DFT results

Boltzmann transport at a constant relaxation time (r2SCAN's bands fitted to HSE06's, with spin-orbit coupling) run on Al2SiTe (space group I-42d), temperature: 600, bands: hse06, doping: 19 finished: n-type Seebeck coefficient S (10¹⁹ cm⁻³, 600 K, CRTA) = -383 μV/K, m*_cond (10¹⁹ electrons/cm³, 600 K) = 0.44 m_0, electron Fermi-surface complexity factor (carrier density 10¹⁹ cm⁻³, T = 600 K) = 3.3, maximum n-type power factor at 600 K (τ = 10 fs) = 25.8 μW/(cm K²), maximum n-type power factor along the best axis at 600 K (τ = 10 fs) = 32.1 μW/(cm K²), n-type PF_best/PF_worst at 600 K and the optimal doping for the best axis = 2.4